When monoclinic Rb<sub>2</sub>CeYSe<sub>4</sub> (#10) is calculated with r2SCAN+rVV10, the electron mass (at 4° from a) is 1.4 m_e, the electron mass (along b) is 1.5 m_e and the electron mass (at 4° from the normal to the ab plane) is 1.6 m_e.
We ran r2SCAN+rVV10 on orthorhombic Sr<sub>3</sub>SnS<sub>4</sub> (#47) and found that its electron mass (along b) is 0.078 m_e, its electron mass (along a) is 2.6 m_e and its electron mass (along c) is 30 m_e.
We ran r2SCAN+rVV10 on rhombohedral yttrium oxide bromide (#166) and found that its electron mass (in the ab plane) is 0.83 m_e.
We ran r2SCAN+U on Li2FeSnO4 (C2/c) and found that its electron mass (at 13° from the normal to the bc plane) is 0.42 m_e, its electron mass (along b) is 0.46 m_e and its electron mass (at 13° from c) is 0.53 m_e.
We ran DFT-r2SCAN on tetragonal PrGdCu<sub>2</sub>O<sub>2</sub>Se<sub>2</sub> (#99) and found that its electron mass (in the ab plane) is 0.29 m_e and its electron mass (along c) is 0.45 m_e.
When monoclinic PdNbI<sub>6</sub> (#12) is calculated with r2SCAN+rVV10, the electron mass (at 11° from [101]) is 0.68 m_e, the electron mass (along b) is 0.98 m_e and the electron mass (at 10° from [10−1]) is 1.7 m_e.
When trigonal RbCoTeO<sub>6</sub> (#149) is calculated with r2SCAN+U, the electron mass (in the ab plane) is 6.2 m_e and the electron mass (along c) is 14 m_e.
We ran r2SCAN+rVV10 on orthorhombic Ca<sub>4</sub>BiS<sub>2</sub> (#63) and found that its electron mass (along a) is 0.23 m_e, its electron mass (along b) is 0.75 m_e and its electron mass (along c) is 1.3 m_e.